Simulation summary

With r²SCAN+U+rVV10, we obtain for CoZrBr6 (cobalt zirconium bromide) (space group C2/c, no. 15) (300 K) a cubic force at classical thermal amplitudes (% of harmonic) of 21, a percent 4-phonon contribution to τ⁻¹ of heat-carrying phonons of 11 and a Wigner coherence term as a percentage of total κL of 13. With r²SCAN, we obtain for SrSb2O6 (space group P63/mcm) (at 300 K) a cubic force at classical thermal amplitudes (% of harmonic) of 13, a percent 4-phonon contribution to τ⁻¹ of heat-carrying phonons of 4 and a Wigner coherence term as a percentage of total κL of 2. With r²SCAN, we obtain for Sr2NCl (space group R-3m, no. 166) (300 K) a cubic force at classical thermal amplitudes (% of harmonic) of 17, a percent 4-phonon contribution to τ⁻¹ of heat-carrying phonons of 11 and a Wigner coherence term as a percentage of total κL of 3. Calculations on Ba3Ga2N4 (barium gallium nitride) (space group Pnna, no. 52) (600 K) with r²SCAN yield a cubic force at classical thermal amplitudes (% of harmonic) of 25, a percent 4-phonon contribution to τ⁻¹ of heat-carrying phonons of 11 and a Wigner coherence term as a percentage of total κL of 39. With r²SCAN, we obtain for kotoite-type Cd3(BO3)2 (300 K) a cubic force at classical thermal amplitudes (% of harmonic) of 15, a percent 4-phonon contribution to τ⁻¹ of heat-carrying phonons of 8 and a Wigner coherence term as a percentage of total κL of 10. With r²SCAN+U, we obtain for Ca4FeO5 (calcium iron oxide) (space group C2/m, no. 12) (300 K) a cubic force at classical thermal amplitudes (% of harmonic) of 15, a percent 4-phonon contribution to τ⁻¹ of heat-carrying phonons of 18 and a Wigner coherence term as a percentage of total κL of 9. Calculations on Ho2O2(CN2) (space group P-3m1, no. 164) (600 K) with r²SCAN yield a cubic force at classical thermal amplitudes (% of harmonic) of 22, a percent 4-phonon contribution to τ⁻¹ of heat-carrying phonons of 21 and a Wigner coherence term as a percentage of total κL of 10. Calculations on ordered Mg0.5Zn0.5S (space group I-42d, no. 122) (300 K) with r²SCAN yield a cubic force at classical thermal amplitudes (% of harmonic) of 21, a percent 4-phonon contribution to τ⁻¹ of heat-carrying phonons of 9 and a Wigner coherence term as a percentage of total κL of 1. Calculations on BaGa2Se2S2 (space group Cccm) (at 600 K) with r²SCAN+rVV10 yield a cubic force at classical thermal amplitudes (% of harmonic) of 26, a percent 4-phonon contribution to τ⁻¹ of heat-carrying phonons of 14 and a Wigner coherence term as a percentage of total κL of 9. With r²SCAN, we obtain for BaW2TeO9 (space group P21, no. 4) (300 K) a cubic force at classical thermal amplitudes (% of harmonic) of 14, a percent 4-phonon contribution to τ⁻¹ of heat-carrying phonons of 13 and a Wigner coherence term as a percentage of total κL of 26. With r²SCAN, we obtain for SrMg2V2O8 (space group I41cd) (at 300 K) a cubic force at classical thermal amplitudes (% of harmonic) of 14, a percent 4-phonon contribution to τ⁻¹ of heat-carrying phonons of 14 and a Wigner coherence term as a percentage of total κL of 42. With r²SCAN+rVV10, we obtain for TaS4 (space group C2/c) (at 600 K) a cubic force at classical thermal amplitudes (% of harmonic) of 23, a percent 4-phonon contribution to τ⁻¹ of heat-carrying phonons of 16 and a Wigner coherence term as a percentage of total κL of 6. Calculations on AgCu2NbSe4 (space group P-42m) (at 600 K) with r²SCAN+rVV10 yield a cubic force at classical thermal amplitudes (% of harmonic) of 28, a percent 4-phonon contribution to τ⁻¹ of heat-carrying phonons of 28 and a Wigner coherence term as a percentage of total κL of 5. With r²SCAN+U, we obtain for gillespite-type CaCrSi4O10 (300 K) a cubic force at classical thermal amplitudes (% of harmonic) of 14. Calculations on Ba2FeRuO6 (space group Fm-3m) (at 300 K) with r²SCAN+U yield a cubic force at classical thermal amplitudes (% of harmonic) of 17, a percent 4-phonon contribution to τ⁻¹ of heat-carrying phonons of 7 and a Wigner coherence term as a percentage of total κL of 7. With r²SCAN+rVV10, we obtain for DyCl3 (space group Cmcm) (at 600 K) a cubic force at classical thermal amplitudes (% of harmonic) of 24, a percent 4-phonon contribution to τ⁻¹ of heat-carrying phonons of 13 and a Wigner coherence term as a percentage of total κL of 11. With r²SCAN, we obtain for ZnPtO3 (space group R-3) (at 600 K) a cubic force at classical thermal amplitudes (% of harmonic) of 19, a percent 4-phonon contribution to τ⁻¹ of heat-carrying phonons of 21 and a Wigner coherence term as a percentage of total κL of 7. Calculations on CaFeSn2O6 (calcium iron tin oxide) (space group P42/nmc, no. 137) (300 K) with r²SCAN+U yield a cubic force at classical thermal amplitudes (% of harmonic) of 15, a percent 4-phonon contribution to τ⁻¹ of heat-carrying phonons of 20 and a Wigner coherence term as a percentage of total κL of 18. With r²SCAN+U+rVV10, we obtain for Cs4Mn3Cl10 (space group I4/mmm) (at 300 K) a cubic force at classical thermal amplitudes (% of harmonic) of 26, a percent 4-phonon contribution to τ⁻¹ of heat-carrying phonons of 11 and a Wigner coherence term as a percentage of total κL of 26. Calculations on SnGeMoO6 (space group P42nm, no. 102) (600 K) with r²SCAN yield a cubic force at classical thermal amplitudes (% of harmonic) of 19, a percent 4-phonon contribution to τ⁻¹ of heat-carrying phonons of 5 and a Wigner coherence term as a percentage of total κL of 18. With r²SCAN, we obtain for TbBi2O4I (space group P4/mmm, no. 123) (600 K) a cubic force at classical thermal amplitudes (% of harmonic) of 22, a percent 4-phonon contribution to τ⁻¹ of heat-carrying phonons of 19 and a Wigner coherence term as a percentage of total κL of 11. Calculations on CuVF6 (space group P-1) (at 300 K) with r²SCAN yield a cubic force at classical thermal amplitudes (% of harmonic) of 20, a percent 4-phonon contribution to τ⁻¹ of heat-carrying phonons of 17 and a Wigner coherence term as a percentage of total κL of 9. With r²SCAN, we obtain for Ba4MgSi2N6 (space group Fddd) (at 300 K) a cubic force at classical thermal amplitudes (% of harmonic) of 15, a percent 4-phonon contribution to τ⁻¹ of heat-carrying phonons of 11 and a Wigner coherence term as a percentage of total κL of 11. With r²SCAN, we obtain for CaCu2O4 (calcium copper oxide) (space group I41/a, no. 88) (300 K) a cubic force at classical thermal amplitudes (% of harmonic) of 15, a percent 4-phonon contribution to τ⁻¹ of heat-carrying phonons of 4 and a Wigner coherence term as a percentage of total κL of 2.